First-principles data

| Crystal | Space group | Case | experimental value | Method | Remark | Result |
|---|---|---|---|---|---|---|
| triclinic sodium manganese fluoride (NaMnF₄) | P1̄ | - | - | PBE | - | density 2.96 g cm⁻³; formation energy ΔEcp relative to the most competing phases 22 meV per atom; E_coh 4.19 eV atom⁻¹ |
| tetragonal Ge₂Si | I4₁/amd | - | - | HSE06@PBE | - | calculated VBM–CBM gap 1.02 eV |
| trigonal MnLiOF | P3m1 | - | - | r²SCAN+U | - | density 3.29 g cm⁻³; formation energy ΔEcp relative to the most competing phases 116 meV per atom |
| rhombohedral GeC | R3̄m | +1.2% biaxial strain in the (0001) plane | - | GFN1-xTB (tight binding) | - | cell volume per atom 13.2 Å³/atom |
| rhombohedral FeSbF₆ | R3̄ | - | - | r²SCAN+U | - | largest local moment 4.08 μB; spontaneous magnetization 0.00 T; energy advantage of parallel spin alignment over the best alternative arrangement -15 meV per magnetic atom |
| γ-TiAl | P4/mmm | +3% biaxial strain in the (001) plane | - | LDA | - | D(E) averaged from about 0.2 eV below to about 0.2 eV above EF 0.935 states/eV per atom; mean Fermi speed 3.616 10⁵ m/s; orientationally averaged unscreened plasma frequency 4.753 eV; ħω_p,ab 4.950 eV; Drude plasma frequency for light polarized along c 4.332 eV; ρ × λ (directional average) 8.842 10⁻¹⁶ Ω m² |
| Cu3VO4 | I-42m | - | - | r²SCAN+rVV10 | without LO-TO splitting | maximum zone-center phonon frequency (no LO-TO splitting) 700 1/cm |
| tetragonal barium platinum silicide (BaPtSi₃) | I4mm | - | - | r²SCAN | - | density 7.01 g cm⁻³; E_coh 4.99 eV atom⁻¹; density of states at the Fermi energy 0.33 per eV per atom |
| hcp Li | P6₃/mmc | +3% uniaxial strain along [0001], other dimensions held | unstrained Li (bcc, Im-3m): resistivity = 9.28 μΩ cm (293 K) | PBEsol | - | resistivity ρ at 300 K 9.6 uOhm cm |
| Th2Pd2Sn | P4/mbm | - | - | r²SCAN | - | density 11.03 g cm⁻³ |
| Ta3CP | P63mc | - | - | r²SCAN | - | density 13.38 g cm⁻³; formation energy ΔEcp relative to the most competing phases 115 meV per atom; E_coh 7.69 eV atom⁻¹; density of states at the Fermi energy 0.11 per eV per atom |
| C incorporated in a layer of Ga₂₀In₁₆N₃₆ 400 nm thick with a dopant density of 1e17 per cm³ | - | - | - | VASP (HSE06 on PBE+U geometries) | - | defect level above the VBM 0.9187 eV; log10 of the trap-assisted (SRH) recombination lifetime -8.61 s; log₁₀ of the dark current density J_dark -13.6 A/cm² |